First-principles data

MS2 run on Zr4C3O (space group Pm-3m) finished: unit cell volume = 101.3 Å³, number of formula units Z = 1
r2SCAN meta-GGA run on strontium rhodium boride (Sr₂Rh₅B₄) (space group #69) finished: cell volume = 628.3 Å³, number of formula units Z = 4
SevenNet-0 (machine-learned potential) run on Ba2ZrTiO6 (space group Fm-3m) finished: cell volume = 567.6 Å³, number of atoms in the cell = 40
DFT (PBEsol) run on V-Al compound V₃Al (space group #194) finished: cell volume V = 109.0 Å³, number of formula units Z = 2